Calculated properties

hexagonal La₂O₃ by optB86b-vdW -> unit cell volume (Z = 1) 81.15 Å³
cubic BaCl2 [Fm-3m] by SevenNet-0 (machine-learned potential) -> unit cell volume (12 atoms) 406.4 Å³
GaIn₅Rh₄Ru₂ [I4mm] by r²SCAN -> unit cell volume (24 atoms) 382.8 Å³
TlAsS3 [Immm] by r²SCAN+rVV10 -> unit cell volume 506.6 Å³, number of formula units Z 4
Zn₁₁PtHf [C2/m] by r²SCAN -> unit cell volume (Z = 2) 381.7 Å³
AgS [C2/c] by GGA-PBEsol -> unit cell volume 152.2 Å³, number of atoms in the cell 8
Ta₄N₃ [I4/mmm] by LDA -> unit cell volume 159.2 Å³, number of formula units Z 2, volume per atom 11.37 Å³
AlTi₂HfB [P4/mmm] by GGA-PBEsol -> unit cell volume (Z = 1) 81.19 Å³
InMnRh₂ [P4/mmm] by GGA-PBEsol -> unit cell volume (Z = 1) 59.25 Å³, volume per atom 14.81 Å³
Pd₂Ti [I4/mmm] by GGA-PBEsol -> unit cell volume (Z = 2) 89.63 Å³
AlB₃As₄ [Imm2] by PBE+D3(BJ) -> unit cell volume 309.1 Å³, number of atoms in the cell 16
VSiW [I4mm] by r²SCAN+rVV10 -> unit cell volume (Z = 2) 82.16 Å³
silver subfluoride (Ag2F) [P-3m1] by LDA -> unit cell volume (Z = 1) 41.81 Å³, volume per atom 13.94 Å³
NaO3Br [P213] by MACE-MPA-0 (machine-learned potential) -> unit cell volume 319.9 Å³, number of atoms in the cell 20, volume per atom 16.00 Å³
RbPSe₃ [Immm] by MS2 -> unit cell volume 642.1 Å³, number of formula units Z 4, volume per atom 32.11 Å³
VWSi₄ [P4/mmm] by GGA-PBEsol -> unit cell volume 78.08 Å³, number of atoms in the cell 6, volume per atom 13.01 Å³